DFT results

With r2SCAN+rVV10, we obtain for Ba2In5As5 (Pnma) a ∂Eg/∂p of 9.0 meV/GPa, a computed bandgap volume deformation potential αV of -0.42 eV, a computed hydrostatic deformation potential of the lowest direct gap (dE/d ln V) of -0.42 eV and a modulus of hydrostatic compression of 46.8 GPa. With r2SCAN with spin–orbit coupling, we obtain for SrHf(BO3)2 (R-3) a valence-band spin splitting Δv of 0.00 meV, a k-linear spin-splitting coefficient of the valence band of 0.00 eV Å, a SOC-induced conduction-band spin splitting of 0.00 meV and a linear spin-splitting coefficient of the conduction band of 0.00 eV Å. With r²SCAN, we obtain for MnFe6Al3 (P21/m) a formation energy per atom of -0.15 eV atom⁻¹. With r²SCAN, we obtain for B2 TiNi (Pm-3m) a bulk elastic modulus of 175 GPa. Experimentally, it has a bulk modulus of 140 GPa (B2).